CuInTeS [I2₁2₁2₁], (110) slab by HSE06, as a correction to r2SCAN+rVV10 → surface ionisation energy by HSE06 5.38 eV, surface electron affinity by HSE06 4.36 eV